{"compound": "AlB2-type tantalum diboride", "method": "PET-OMat (a learned potential that was trained on PBE), at its own relaxed structure and not DFT's", "E_f [eV atom⁻¹]": -0.6, "lab value": "formation enthalpy = -209.2 kJ/mol (hexagonal, 298 K)"}
{"compound": "SrAg2SnSe2S2", "space_group": "C2", "method": "r²SCAN+rVV10 shifted to the HSE06 gap", "refractive index extrapolated to infinite wavelength": 2.61, "high-frequency dielectric constant ε∞": 6.83, "refractive index at a wavelength of 589 nm": 2.93, "zero-frequency electronic birefringence Δn(0)": 0.238, "589 nm birefringence": 0.408, "absorption threshold for vertical transitions at α = 1 μm⁻¹ [eV]": 2.10}
{"compound": "Na2MnTiSe4", "space_group": "P2/m", "method": "r²SCAN", "net magnetic moment μ [μ_B/atom]": 0.6}
{"compound": "Cd9Hg6Te2Se13", "space_group": "Cm", "system": "far pair", "method": "HSEsol", "computed widest band gap in the vicinity of the Fermi level [eV]": 0.610, "computed energy gap between occupied and unoccupied states [eV]": 0.610}
{"compound": "KAgTiF6", "space_group": "P312", "method": "HSE06", "volume [Å^3/atom]": 18}
{"compound": "Nb2Al", "space_group": "P42/mnm", "system": "at 600 K", "method": "r²SCAN", "50% quantile of the κL-weighted phonon frequency distribution for a 100 nm grain size [cm^-1]": 90, "90% quantile of the κL-weighted phonon frequency distribution for a 100 nm grain size [cm^-1]": 155}
{"compound": "Zr3GeO", "space_group": "Cmcm", "method": "r²SCAN", "mean Bader atomic volume of zirconium [Å3]": 16.3, "mean Bader atomic volume of germanium [Å3]": 23.9, "mean Bader atomic volume of oxygen [Å3]": 11.1}
{"compound": "HAs2PO6", "space_group": "P21/c", "method": "r²SCAN+rVV10", "energy above hull (E_hull) [meV/atom]": 49, "cohesive energy [eV atom⁻¹]": 4.50, "mass density [g cm⁻³]": 3.44}
{"compound": "Sc5Sn4", "space_group": "Cmce", "method": "r²SCAN", "Drude plasma frequency calculated with r2SCAN [eV]": 2.51, "electrical resistivity of a square nanowire 8 nm wide at 300 K (r2SCAN) [μΩ-cm]": 50.1, "electrical resistivity due to phonon scattering at 77 K, calculated with Ziman's formula and the r2SCAN functional [μΩ-cm]": 6.93, "Drude relaxation time at 300 K (r2SCAN) [fs]": 17.9, "temperature coefficient of the phonon-limited resistivity at 300 K in r2SCAN [% per K]": 0.361, "ratio of the resistivity along the least conductive direction to that along the most conductive": 3.55}
{"compound": "C18H11BrCl2N2O", "space_group": "P-1", "method": "r²SCAN+SOC", "Eg (r2SCAN+SOC) [eV]": 2.61}
{"compound": "CdIn2SiO6", "space_group": "R3", "system": "+1.5% uniaxial strain along [0001]", "method": "GW (G0W0 from r²SCAN)", "computed band gap [eV]": 2.8}
{"compound": "Ca2ScAgS4", "space_group": "P2/m", "system": "+2.4% uniaxial deformation along [100], cell otherwise fixed", "method": "HSE06", "remark": "doubtful", "average electron effective mass [m0]": 0.57}
{"compound": "LaAg4Al8", "space_group": "I4/mmm", "method": "r²SCAN", "resistivity–mean free path product along the worst axis [×10⁻¹⁶ Ω m²]": 19.0}
{"compound": "CaSnN2", "space_group": "Pna21", "method": "r²SCAN", "volume [Å^3/atom]": 16}
{"compound": "SrLaPt2Ga2", "space_group": "P-3m1", "method": "r²SCAN", "elastic modulus c11 [GPa]": 134, "elastic modulus c12 [GPa]": 90.6, "elastic modulus c13 [GPa]": 55.6, "elastic modulus c33 [GPa]": 73.2, "elastic modulus c44 [GPa]": 22.7, "elastic modulus c14 [GPa]": -2.2}
{"compound": "Pr3Re2O9", "space_group": "P-1", "system": "(10-2) facet", "method": "r²SCAN", "E_surf [J/m^2]": 1.0}